Calculated properties

According to r2SCAN, Cr₂Cs₃Br₉ (P6₃/mmc, no. 194) has a total magnetic moment per formula unit of 0.00 μB.
According to r2SCAN, hexagonal TiBaSe₃ has a total magnetic moment per formula unit of 0.00 μB.
At the HSE06 level, Ca4Ti3O10 (Pbca) shows a total magnetic moment per formula unit of 0.00 μB.
According to PBE+U, Sn₃Co₂O₈ (R3̄m, no. 166) has a total magnetic moment per formula unit of 0.00 μB.
According to r2SCAN+rVV10, ScPdRbCl₆ (P312, no. 149) has a total magnetic moment per formula unit of 2.00 μB.
According to WC, FeNi (Pm-3m) has a total magnetic moment per formula unit of 3.51 μB.
According to r2SCAN, antiperovskite Cu₃PdN has a total magnetic moment per formula unit of 0.00 μB.
At the r2SCAN level, HgCu (P2₁3, no. 198) shows a total magnetic moment per formula unit of 0.00 μB.